Simulation summary

formula & symmetry & theory & remark & result \\
\hline
Mn3 N1 & P6$_3$22 & DFT (LDA) & other calculations of this phase find no net moment & total spin moment 7.17 μB per formula unit \\
TaCo8 & I4/mmm & r2SCAN+rVV10 & - & net moment per formula unit 11.77 μB \\
Ba1 Cr2 Te4 & P2$_1$/m & DFT-r2SCAN & the magnetic order is undecided & total magnetic moment per formula unit 6.00 μB \\
O6 Sc1 Ta1 Ti1 & Cmmm & DFT-r2SCAN & - & total spin moment per formula unit 0.00 μB \\
Ag3 B3 Hf2 & C2/c & DFT-r2SCAN & - & total spin moment 0.00 μB per formula unit \\
Hg1 Se4 W2 & Pmm2 & r2SCAN+rVV10 & - & magnetic moment per formula unit 0.00 μB \\
RuNbO4 & Cmmm & DFT-PBEsol & - & magnetic moment 0.00 μB per formula unit \\
Ge1 O4 V1 & Cmmm & DFT-r2SCAN & other calculations of this phase find no net moment & magnetic moment 1.00 μB/formula unit \\
B4 Os4 U1 & I4$_1$/acd & DFT-r2SCAN & - & net magnetic moment 0.00 μB/formula unit \\
Au2 Ba1 Eu2 & R$\bar{3}$ & PBE+U & another spin order may be lower & magnetic moment 14.64 μB per formula unit \\
As2 Li2 Pd1 & P2$_1$/c & DFT-r2SCAN & - & net magnetisation 0.00 μB per formula unit \\
B2 Ir1 Li2 & P4/mbm & DFT-r2SCAN & - & total spin moment per formula unit 0.00 μB \\
Bi1 O6 Se2 Tl1 & P$\bar{3}$m1 & DFT-r2SCAN & - & magnetic moment 0.00 μB/formula unit \\
KSc3S5 & P21/m & r2SCAN+rVV10 & - & total magnetic moment per formula unit 0.00 μB \\
tetradymite-type Bi$_2$TeSe$_2$ & - & r2SCAN+rVV10 & - & total magnetic moment 0.00 μB per formula unit \\
ScInSe3 & R3m & r2SCAN+rVV10 & - & magnetic moment per formula unit 0.00 μB \\
Ta3C2 & P-3m1 & DFT-r2SCAN & - & magnetic moment per formula unit 0.00 μB \\
α-lithium oxide & - & DFT-HSE06 & - & total spin moment 0.00 μB per formula unit \\
Mn2 W7 & P$\bar{3}$m1 & PBEsol+SOC & another spin order may be lower & magnetic moment per formula unit 2.76 μB \\
La4Pt3 & I-43d & DFT-r2SCAN & - & total magnetic moment 0.00 μB per formula unit \\
Al3 Co1 Er2 & P6$_3$/mmc & DFT-r2SCAN & 4f moments left out & total magnetic moment 0.00 μB/formula unit \\
Ni4 Pd4 Pt1 & I4/mmm & DFT-PBEsol & - & total magnetic moment 4.63 μB/formula unit \\
O11 Rb2 Si5 & C2 & r2SCAN+rVV10 & - & total spin moment per formula unit 0.00 μB \\
B10 C10 Cu4 I5 Li1 N10 & Pm & r2SCAN+rVV10 & - & total magnetic moment 0.00 μB per formula unit \\